Simulation summary

With r2SCAN+D3, we obtain for zincospiroffite (Zn$_{2}$Te$_{3}$O$_{8}$) a unit cell volume (Z = 4) of 751.4 Å³ and a volume per atom of 14.45 Å³.

Calculations on SbAsO$_{4}$ (space group I4$_{1}$/a) with WC yield a unit cell volume of 296.3 Å³ and a number of formula units Z of 4.

With HSE06+D3, we obtain for Ca$_{2}$Al$_{2}$Se$_{5}$ (space group P$\bar{3}$m1) a conventional cell volume of 233.9 Å³ and a number of atoms in the cell of 9.

With PBEsol, we obtain for SrAg2Si2 (space group I4/mmm) a unit cell volume of 195.6 Å³ and a number of atoms in the cell of 10.

Calculations on BaSrIrO$_{4}$ (space group I4mm) with r²SCAN yield a unit cell volume of 203.9 Å³ and a number of atoms in the cell of 14.

Calculations on TlMgInI$_{2}$Br$_{4}$ (space group C2) with PET-OMAD-S+D3(BJ) (machine-learned potential) yield a cell volume of 589.4 Å³ and a number of atoms in the cell of 18.

With PBEsol, we obtain for BaSr$_{3}$Ag$_{4}$P$_{2}$As$_{2}$ (space group Cm) a cell volume of 575.1 Å³, a number of formula units Z of 2 and a volume per atom of 23.96 Å³.

Calculations on Sc$_{2}$GeN (space group P6$_{3}$/mmc) with MACE-MPA-0 (machine-learned potential) yield a unit cell volume (8 atoms) of 123.8 Å³.

With r²SCAN, we obtain for pyrochlore Y$_{2}$Ti$_{2}$O$_{7}$ (space group Fd$\bar{3}$m) a cell volume V of 1029 Å³ and a number of formula units Z of 8.

Calculations on Ti6IrCo (space group I4/mmm) with MACE-MPA-0 (machine-learned potential) yield a unit-cell volume of 249.5 Å³ and a number of atoms in the cell of 16.

Calculations on LaAg$_{5}$ (space group F$\bar{4}$3m) with r²SCAN yield a cell volume V of 491.3 Å³ and a number of atoms in the cell of 24.

Calculations on Cr$_{2}$O$_{3}$ (space group R32) with HSE06 yield a volume of the conventional unit cell (hexagonal axes) of 1152 Å³ and a number of atoms in the cell of 120.